## AlTi₄N₃(0001) (P6₃/mmc) covered by PdCoO₂(0001) (R-3m)
r²SCAN+rVV10 results
work of separation per unit area: 6.43 J m⁻²
shortest interatomic distance across the interface: 2.34 Å
Φ(film) − Φ(substrate): -0.483 eV

## tetragonal Co₄Ge₆Mg (No. 121), (100) surface, film thickness 9.1 Å
DFT (r2SCAN) results
mean nearest-neighbour distance: 2.353 Å
height difference between the highest and lowest nuclei in the film: 8.156 Å
minimum atomic pair distance r_min: 2.268 Å